Computed values

Compound & Space group & Functional & Result \\
\hline
cubic In$_4$Sb$_3$P & P$\bar{4}$3m & LDA & unit cell volume 249.4 Å³; number of atoms in the cell 8; volume per atom 31.18 Å³ \\
rhombohedral Sn$_4$Pd$_{10}$CoMn$_5$ & R$\bar{3}$m & PBE & unit cell volume (hexagonal axes, 60 atoms) 968.4 Å³ \\